Simulation summary

* triclinic CuWO4 (P-1), (001) surface, ending in O over CuO, from the bulk band edges: r²SCAN CBM depth below vacuum 5.64 eV
* CHKN2 (P212121), (011) surface, ending in H over H and N, from the bulk band edges: r2SCAN+rVV10 CBM depth below vacuum 0.70 eV
* GeO4Ti, film, in (100) orientation,, approximately 9 Å thick, indexed in the unit cell of the ordered structure: HSE12s+SOC CBM depth below vacuum 3.85 eV
* tetragonal As4BeSi2Zn (I-4), (110) facet, top layer ZnSiAs2, then BeSiAs2, from the bulk band edges: r²SCAN CBM depth below vacuum 3.86 eV
* orthorhombic SrZnO2 (strontium zincate) (Pnma), (102) facet, top layer SrO, then Sr, from the bulk band edges: HSE CBM depth below vacuum 0.84 eV
* rhombohedral CsS2Sm (R-3m), (0001) facet, top layer a half layer of Cs, then S, from the bulk band edges: HSE (remark: 4f levels left out) CBM depth below vacuum -0.55 eV
* cubic GeHf3O8 (P-43m), (111) facet, top layer 3 O, then O, from the bulk band edges: r²SCAN CBM depth below vacuum 3.26 eV
* orthorhombic AgCuS (copper silver sulfide) (Pnma), (010) facet, top layer AgCuS, then AgCuS, from the bulk band edges: HSE CBM depth below vacuum 4.37 eV